Within r²SCAN, F<sub>7</sub>LiV<sub>2</sub> (P-1, No. 2) is found to have a volume of the conventional unit cell (20 atoms) of 214.6 Å³.
Within GGA-PBEsol, AgAlInSc (Pmmm, No. 47) is found to have a conventional cell volume (4 atoms) of 75.35 Å³.
Within r²SCAN+rVV10, ClLa<sub>2</sub>Rh<sub>2</sub> (P-6m2, No. 187) is found to have a cell volume V of 127.6 Å³ and a number of formula units Z of 1.
Within HSE03, V2MoCr (No. 216) is found to have a cell volume of 209.0 Å³ and a number of atoms in the cell of 16.
Within r²SCAN+U, Ba<sub>4</sub>Cu<sub>6</sub>La<sub>2</sub>O<sub>13</sub> (Fmmm, No. 69) is found to have a unit cell volume of 1471 Å³, a number of atoms in the cell of 100 and a volume per atom of 14.71 Å³.
Within PET-MAD-S 1.6 (machine-learned potential), Cs<sub>2</sub>PbSn<sub>2</sub>Te<sub>4</sub> (C2/m, No. 12) is found to have a volume of the unit cell (Z = 2) of 731.2 Å³.
CdO (Fm-3m) was studied in GGA-PBE, where its unit cell volume (8 atoms) equals 108.4 Å³.
Within MACE-MPA-0 (machine-learned potential), Pd<sub>2</sub>Pt (I4/mmm, No. 139) is found to have a unit-cell volume of 92.79 Å³ and a number of formula units Z of 2.
Within HSE, Al<sub>4</sub>NbPt<sub>2</sub>W<sub>2</sub> (C222, No. 21) is found to have a volume of the unit cell of 277.6 Å³ and a number of formula units Z of 2.
Within PET-OMat-S (machine-learned potential), Ti3Co2Al3 (P-62m) is found to have a unit-cell volume (8 atoms) of 117.5 Å³ and a volume per atom of 14.69 Å³.
dithallium telluride (Tl<sub>2</sub>Te) (P-3m1, No. 164) was studied in r²SCAN, where its unit cell volume (3 atoms) equals 109.0 Å³.
KLi<sub>2</sub>Sb (Fm-3m, No. 225) was studied in r²SCAN+rVV10, where its cell volume V (16 atoms) equals 366.9 Å³.